Computed values

## amorphous lanthanum aluminum titanium oxide (Al/(La+Al+Ti) = 0.31, Ti/(La+Al+Ti) = 0.16)
r2SCAN+rVV10 results
remark: a learned potential made the glass
c_v (harmonic, 500 K): 0.500 J g⁻¹ K⁻¹
c_v (harmonic, 600 K): 0.516 J g⁻¹ K⁻¹